Calculated properties

compound; symmetry; method; result
hexagonal Bi; P63/mmc, no. 194; GGA-PBEsol; unit cell volume (2 atoms) 60.15 Å³
orthorhombic Ir2CoNb2; Cmmm, no. 65; r²SCAN; unit cell volume (Z = 4) 296.2 Å³
orthorhombic C3H5Sb3O8; Cmc21, no. 36; DFT-LDA; "cell volume V 780.7 Å³; number of atoms in the cell 76"
trigonal SnTiS2Se2; P-3m1, no. 164; r2SCAN+D3(BJ); "unit cell volume 271.5 Å³; number of atoms in the cell 12; volume per atom 22.63 Å³"
monoclinic NbTa12Lu3O36; Pm, no. 6; r²SCAN; "conventional cell volume 632.3 Å³; number of atoms in the cell 52"
rhombohedral BiNaSe2; R-3m, no. 166; r2SCAN+rVV10; "unit cell volume (hexagonal axes) 315.5 Å³; number of formula units Z 3; volume per atom 26.29 Å³"
In2Ti2O7; C2/m; optB88-vdW; "unit cell volume 311.9 Å³; number of formula units Z 2; volume per atom 14.18 Å³"
cubic Ag3Pt; Pm-3m, no. 221; rSCAN; volume of the conventional unit cell (4 atoms) 66.54 Å³
rhombohedral W4NiS8; R3m, no. 160; r²SCAN; "unit-cell volume (hexagonal axes) 677.4 Å³; number of atoms in the cell 39"
tetragonal CdPt; P4/mmm, no. 123; r²SCAN; "volume of the unit cell 34.02 Å³; number of atoms in the cell 2"
tetragonal Ag2Mg2Li; I4/mmm, no. 139; r²SCAN; conventional cell volume (10 atoms) 179.3 Å³
Eu2SiO4; Ama2; r²SCAN; "unit cell volume 406.6 Å³; number of atoms in the cell 28"
orthorhombic PtReHf2; Cmmm, no. 65; PET-OMat-S (machine-learned potential); "unit-cell volume (8 atoms) 143.3 Å³; volume per atom 17.91 Å³"
Ge3As4; P-43m; PET-OMAD-S (machine-learned potential); "unit cell volume (Z = 1) 158.7 Å³; volume per atom 22.67 Å³"
cubic Ga2CdS4; Fd-3m, no. 227; PET-MAD-S 1.6+D3(BJ) (machine-learned potential); "volume of the conventional unit cell 1112 Å³; number of atoms in the cell 56"
tetragonal AlMn2Ge2; P4/nmm, no. 129; r²SCAN; volume of the unit cell (10 atoms) 155.8 Å³
rhombohedral PdMgF6; R-3, no. 148; GGA-PBE; cell volume (hexagonal axes, 24 atoms) 313.0 Å³
L12 Pt3Pd; -; GGA-PBEsol; volume of the unit cell (Z = 1) 59.43 Å³
orthorhombic ZnSrO2; Pnma, no. 62; PBE0; "conventional cell volume 220.6 Å³; number of formula units Z 4; volume per atom 13.79 Å³"
TiRuRhSn; F-43m; r²SCAN; "unit cell volume 248.8 Å³; number of atoms in the cell 16"
Pd2Ge; P63/mmc; rev-vdW-DF2; unit-cell volume (6 atoms) 92.25 Å³
tetragonal AgCaSb2; P4/nmm, no. 129; r2SCAN+rVV10; "unit-cell volume 200.6 Å³; number of atoms in the cell 8; volume per atom 25.08 Å³"
tetragonal SnHfO4; P-4m2, no. 115; DFT-LDA; "conventional cell volume (6 atoms) 65.58 Å³; volume per atom 10.93 Å³"
rhombohedral Hg4CdS5; R3m, no. 160; BLYP; "cell volume (hexagonal axes) 860.6 Å³; number of formula units Z 3"